Computed values

formula; space group; method; highest phonon frequency [cm-1]; highest longitudinal phonon frequency at gamma [cm-1]; mean phonon frequency [cm-1]; Debye temperature of the mean phonon frequency [K]; widest phonon gap [cm-1]; zero point energy [meV/atom]
La4N2Te3; C2/m; r2SCAN+rVV10; 564; 560; 170; 327; 70; 31.7